Computed values

## cubic perovskite barium iridate
PBE+D3 results
magnetic moment: 0.00 μB per formula unit